DFT results

## Y2SbAs in R-3m
r2SCAN+rVV10 results
unit-cell volume (hexagonal axes): 322.7 Å³
number of formula units Z: 3

## CGe3Si2 in #156
GFN1-xTB (tight binding) results
cell volume (6 atoms): 119.3 Å³
volume per atom: 19.89 Å³

## FeMnO4 in #63
r2SCAN+U results
unit cell volume (24 atoms): 279.1 Å³
volume per atom: 11.63 Å³

## NbSe2Ta3 in #99
vdW-DF-cx results
volume of the conventional unit cell (6 atoms): 110.5 Å³
volume per atom: 18.42 Å³

## BaO6Ta2 in #162
r2SCAN results
unit-cell volume: 140.8 Å³
number of atoms in the cell: 9

## Hf4N6NbW in #38
PET-OMat-S (machine-learned potential) results
unit cell volume (Z = 2): 270.4 Å³

## Mo2Ta in #227
HSE06 results
volume of the unit cell: 402.5 Å³
number of atoms in the cell: 24
volume per atom: 16.77 Å³

## NdRu3Si3Th in #129
r2SCAN results
volume of the conventional unit cell (Z = 2): 294.7 Å³